[r²SCAN+U] NiCo2O4 (nickel cobaltite) (space group Imma, No. 74): field gradient Vzz (Ni) = 6.35 ×10²¹ V/m², field gradient's asymmetry (Ni) = 0.62, quadrupole coupling size (Ni) = 24.9 MHz, highest NQR line (Ni) = 13.2 MHz
[r²SCAN+rVV10] CsTlInCl3 (space group C2/m): field gradient Vzz (Cs) = 9.70 ×10²¹ V/m², field gradient's asymmetry (Cs) = 0.82, quadrupole coupling size (Cs) = 0.805 MHz, highest NQR line (Cs) = 0.160 MHz, field gradient Vzz (Tl) = -11.4 ×10²¹ V/m², field gradient's asymmetry (Tl) = 0.19
[r²SCAN+rVV10] Ba2InSbTe5 (space group Cmc21): field gradient Vzz (In) = 5.27 ×10²¹ V/m², field gradient's asymmetry (In) = 0.79, quadrupole coupling size (In) = 98.4 MHz, highest NQR line (In) = 15.5 MHz, field gradient Vzz (Sb) = -9.72 ×10²¹ V/m², field gradient's asymmetry (Sb) = 0.15
[r2SCAN] SrCaPd2 (space group P4/mmm): field gradient Vzz (Sr) = 2.13 ×10²¹ V/m², field gradient's asymmetry (Sr) = 0.00, quadrupole coupling size (Sr) = 15.7 MHz, highest NQR line (Sr) = 2.61 MHz, field gradient Vzz (Ca) = -0.62 ×10²¹ V/m², field gradient's asymmetry (Ca) = 0.00